Computed values

| Compound | Symmetry | System | Theory | Strain perpendicular to the (0001) plane [%] |
|---|---|---|---|---|
| Be1 Se1 Te1 Zn1 | #160 | ε_biax = -2% in the (0001) plane | PBEsol | 1.122 |
| layered LiCoO2 | #166 | ε_biax = +1.5% in the (0001) plane | PBEsol | -0.982 |